At the BEEF-vdW level, Lu<sub>2</sub>SiS (R-3m, No. 166) shows a lowest zone-center optical phonon frequency (negative if imaginary) of 87.86 cm-1.
At the r2SCAN+rVV10 level, Ba2SnBiSb (Pmmn) shows an enthalpy of formation of -0.91 eV/atom.
At the derived from AMSET without the carriers' screening of phonons (r2SCAN's bands fitted to HSE06's, with spin-orbit coupling), and from the phonons' Boltzmann equation (r2SCAN+rVV10) level, MgCN2 (R-3m) shows a peak p-type ZT at 600 K with the lattice thermal conductivity scaled from 300 K of 0.0254.
According to r2SCAN+rVV10, Sc<sub>5</sub>SnB<sub>8</sub>Sb (P3m1, No. 156) has an atomic volume of 12.7 A^3/atom.
According to HSE06, Fe<sub>6</sub>SiN<sub>2</sub> (P-31m, No. 162) (pressurized to 15 GPa) has a magnetization M of 1.41 μ_B/atom.
At the r²SCAN level, Ag<sub>4</sub>Au<sub>2</sub>Sn<sub>3</sub> (C2/m, No. 12) shows an avg. Bader vol. (Ag) of 19.1 Å³, an avg. Bader vol. (Au) of 23.9 Å³ and an avg. Bader vol. (Sn) of 21.3 Å³.
At the r²SCAN level, AlGa<sub>2</sub>PAs<sub>2</sub> (I-4m2, No. 119) shows an atomic volume of 21.9 A^3/atom.
At the r2SCAN+U level, MoAsO<sub>4</sub> (Pna2<sub>1</sub>, No. 33) shows an incompressibility of 70 GPa.
According to r²SCAN, CuPt-ordered InGaP2 (R3m) (remark: signs depend on the cell's orientation) has an electronic contribution to the electro-optic coefficient r33 of -4.14 pm/V, an electronic contribution to the electro-optic coefficient r22 of 1.81 pm/V, an electronic contribution to the electro-optic coefficient r51 of 1.13 pm/V and an electronic contribution to the electro-optic coefficient r13 of 1.14 pm/V.
According to r2SCAN+U, Rb<sub>5</sub>NpF<sub>9</sub> (Cmc2<sub>1</sub>, No. 36) has an atomic volume of 19.5 A^3/atom.
According to HSE06+SOC, hole carriers in SrBi<sub>2</sub>Ta<sub>2</sub>O<sub>9</sub> (Cmc2<sub>1</sub>, No. 36) has a thermopower at 300 K for a doping level of 1e+18 cm⁻³ of 728 μV K⁻¹, a thermopower at 300 K for a doping level of 1e+19 cm⁻³ of 530 μV K⁻¹, a thermopower at 300 K for a doping level of 1e+20 cm⁻³ of 337 μV K⁻¹ and a thermopower at 300 K for a doping level of 1e+21 cm⁻³ of 162 μV K⁻¹.
According to r2SCAN+U shifted to the HSE06 gap, CoTeO<sub>3</sub> (Pnma, No. 62) has a refractive index along the a axis at 589 nm of 2.19, a refractive index for 589 nm light polarised parallel to the b-axis of 2.33 and a refractive index along the c axis at 589 nm of 2.27.